Crystal & Symmetry & Functional & Density [g/cc] \\
\hline
MnFeTe$_4$ & P2/m & r2SCAN+rVV10 & 6.76 \\